DFT results

Within SOGGA, CdIn4As4Se (R3m, No. 160) is found to have a unit cell volume (hexagonal axes, Z = 3) of 839.0 Å³.